NiAsSe (space group P213) by r2SCAN => quadrupole coupling size (As) 142 MHz, highest NQR line (As) 71.1 MHz, field gradient Vzz (Se) 11.7 ×10²¹ V/m², field gradient's asymmetry (Se) 0.00
La3Ru (space group Pnma) by r2SCAN => formation energy -0.25 eV/atom
CdAl4Sb4S (space group R3m), H_{i} by r2SCAN+rVV10 with HSE06 band edges => transition level above valence band (+1/-1) 0.48 eV, transition level below conduction band (+1/-1) 0.87 eV
AgInTeS (space group Cc), N on S's site by DD-RSH-CAM => transition level above valence band (0/-1) 0.36 eV, transition level below conduction band (0/-1) 1.07 eV
monoclinic ZrO2 (space group P21/c), Sc_{Zr}-Sc_{Zr} complex by PBE0 => binding energy (positive if they attract) (Sc_Zr(0) + Sc_Zr(0) → Sc_Zr–Sc_Zr(0)) 1.22 eV, binding energy (positive if they attract) (Sc_Zr(-1) + Sc_Zr(-1) → Sc_Zr–Sc_Zr(-2)) -0.15 eV
F-43m InAs(100) on F-43m ZnTe(100), fit 2 by HSE06 => valence offset (film less substrate) -0.18 eV
Rh3ZnGa2 (space group P-3m1) by r2SCAN => interband ε2 (0.5 eV) 13, interband ε2 (0.75 eV) 14, interband ε2 (1 eV) 16, interband ε2 (1.25 eV) 19, interband ε2 (1.5 eV) 20, interband ε2 (2 eV) 17
La2YSbP (space group Pmc21) by PBEsol => density of states within about 0.2 eV of the Fermi level 0.891 states/eV per atom